Simulation summary

band alignment in G0W0 (on r²SCAN's bands) predicts that ordered TlI0.4Cl0.6 (001) in C2/m (remark: about 0.5 eV less on a face of like energy) has a surface ionisation potential of the most stable crystal face from one-shot GW of 6.59 eV and a surface electron affinity from one-shot GW of 2.94 eV.
band alignment in G0W0 (on r²SCAN's bands) gives Ba3Sc2O6 (001) in I4/mmm a surface ionisation potential of the most stable crystal face from one-shot GW of 5.18 eV.